formula & symmetry & functional & result \\
\hline
rhombohedral GaLaO$_3$ & #167 & hybrid DFT (HSE06) & unit cell volume (hexagonal axes) 353.1 Å³; number of atoms in the cell 30 \\
Ag$_5$Ni & #65 & DFT (r2SCAN) & volume of the unit cell (12 atoms) 193.2 Å³ \\
Al$_3$B$_6$Co$_{20}$ & #225 & DFT (r2SCAN) & volume of the conventional unit cell 1124 Å³; number of formula units Z 4; volume per atom 9.690 Å³ \\
beta-BH$_4$Na & #137 & hybrid DFT (HSE06) & volume of the unit cell 109.2 Å³; number of atoms in the cell 12; volume per atom 9.100 Å³ \\
BrCl$_2$Cs$_3$ & #164 & hybrid DFT (HSE06) & cell volume 273.3 Å³; number of formula units Z 1 \\
scrutinyite-type O$_2$Sn & - & DFT-PBEsol & unit cell volume 143.6 Å³; number of formula units Z 4 \\
AlBN$_2$ & #187 & rev-vdW-DF2 & unit cell volume 53.07 Å³; number of formula units Z 1; volume per atom 13.27 Å³ \\
trigonal Rb$_2$KAt$_3$ & P$\bar{3}$m1 & DFT-PBEsol & unit cell volume (Z = 1) 300.8 Å³ \\
Al$_6$NiRh$_5$ & #65 & SevenNet-l3i5 (machine-learned potential) & cell volume V (Z = 2) 322.3 Å³ \\
CuAu-ordered AsGa$_2$P & #115 & DFT-PBEsol & volume of the unit cell 85.43 Å³; number of formula units Z 1 \\
O$_8$Sr$_3$Ta$_2$ & #166 & AM05 & unit cell volume (hexagonal axes, Z = 3) 605.9 Å³ \\
LaNaO$_6$Tc$_2$ & #26 & r2SCAN+rVV10 & volume of the unit cell (Z = 2) 238.4 Å³ \\
LiS$_8$TaW$_3$ & #194 & DFT (r2SCAN) & unit cell volume (Z = 2) 478.7 Å³ \\
Co$_2$Fe$_3$Pd$_2$ & #44 & MACE-MPA-0 (machine-learned potential) & unit-cell volume 180.9 Å³; number of formula units Z 2; volume per atom 12.92 Å³ \\
C$_2$H$_4$N$_2$S$_2$ & #14 & vdW-DF-cx & unit cell volume 230.5 Å³; number of atoms in the cell 20 \\
TeZn & #181 & DFT (LDA) & unit cell volume 144.2 Å³; number of atoms in the cell 6; volume per atom 24.03 Å³ \\